Cu₂MnSiSSe₃ [Cm, monoclinic]
functional: mBJ
magnetic moment per atom: 0.62 μ_B/atom

PbPd2O4 [I41/a]
functional: r2SCAN meta-GGA
magnetic moment per atom: 0.00 μ_B/atom

MnInGaO₄ [Imma, orthorhombic]
functional: r2SCAN+U
magnetic moment per atom: 0.00 μ_B/atom

La₃Co₇Al₂ [R-3m, rhombohedral]
functional: r2SCAN meta-GGA
magnetic moment per atom: 0.00 μ_B/atom

MnAg9Au2 [P4/mmm]
functional: PBEsol+SOC
magnetic moment per atom: 0.34 μ_B/atom

HgZnCoF₆ [P-31c, trigonal]
functional: r2SCAN+U
magnetic moment per atom: 0.00 μ_B/atom

RuCo₂NiAl₂ [P3m1, trigonal]
functional: r2SCAN+SOC
magnetic moment per atom: 0.42 μ_B/atom

BaCrTe₃ [Pbcm, orthorhombic]
functional: r2SCAN+rVV10
magnetic moment per atom: 0.65 μ_B/atom

MgS [F-43m]
functional: r2SCAN+rVV10
magnetic moment per atom: 0.00 μ_B/atom

Na₂MnZr₂S₆ [C2/m, monoclinic]
functional: r2SCAN meta-GGA
magnetic moment per atom: 0.00 μ_B/atom

Tl₂MnF₆ [Fm-3m, cubic]
functional: r2SCAN+U
magnetic moment per atom: 0.00 μ_B/atom

TiNbAuGa [Pmmm, orthorhombic]
functional: r2SCAN meta-GGA
magnetic moment per atom: 0.00 μ_B/atom

Hf2CoPd3Ge3 [Amm2], on the lattice of Ti2CoPd3Ge3
functional: HSE06 hybrid DFT
magnetic moment per atom: 0.24 μ_B/atom

ThBiSb [I4/mmm]
functional: r2SCAN+rVV10
magnetic moment per atom: 0.00 μ_B/atom

Sr2CrNbO6 [C2/m], spins alternating (010) planes
functional: r2SCAN meta-GGA
magnetic moment per atom: 0.00 μ_B/atom

Zn₂Hf₄N₃ [P-3m1, trigonal]
functional: r2SCAN meta-GGA
magnetic moment per atom: 0.00 μ_B/atom

L12 Fe3Ni [Pm-3m]
functional: r2SCAN meta-GGA
magnetic moment per atom: 2.29 μ_B/atom

Mn₄FeGe [Cmmm, orthorhombic]
functional: r2SCAN meta-GGA
magnetic moment per atom: 0.00 μ_B/atom

VCr₂Pt₈ [Immm, orthorhombic]
functional: r2SCAN meta-GGA
magnetic moment per atom: 0.00 μ_B/atom

LiAlTeSe [Cc, monoclinic]
functional: HSE06+D3
magnetic moment per atom: 0.00 μ_B/atom

Mg₂VI₆ [P-31m, trigonal]
functional: r2SCAN+U+rVV10
magnetic moment per atom: 0.00 μ_B/atom

La2YAs2 [P4/mbm]
functional: r2SCAN+rVV10
magnetic moment per atom: 0.12 μ_B/atom

Rb₃Cr₂Br₉ [P6₃/mmc, hexagonal]
functional: r2SCAN+U+rVV10
magnetic moment per atom: 0.00 μ_B/atom

CuV₂F₁₂ [P-1, triclinic]
functional: r2SCAN+rVV10
magnetic moment per atom: 0.07 μ_B/atom

pyrochlore Ce₂Zr₂O₇
functional: r2SCAN+U
magnetic moment per atom: 0.18 μ_B/atom

Y3NiAg [C2/m]
functional: r2SCAN meta-GGA
magnetic moment per atom: 0.13 μ_B/atom

Sr₂EuCu₂NbO₈ [I4/mcm, tetragonal]
functional: r2SCAN meta-GGA
magnetic moment per atom: 0.43 μ_B/atom

KLiBaGeO4 [I-4]
functional: HSE06 hybrid DFT
magnetic moment per atom: 0.00 μ_B/atom

Rb₃(AsF₆)F [P4/mbm, tetragonal]
functional: r2SCAN meta-GGA
magnetic moment per atom: 0.00 μ_B/atom

Fe₂O(SO₄)₂ [C2/m, monoclinic]
functional: r2SCAN+U
magnetic moment per atom: 0.00 μ_B/atom

B1 TaC
functional: r2SCAN meta-GGA
magnetic moment per atom: 0.00 μ_B/atom

ScPuO₄ [R-3m, rhombohedral]
functional: r2SCAN meta-GGA
magnetic moment per atom: 0.50 μ_B/atom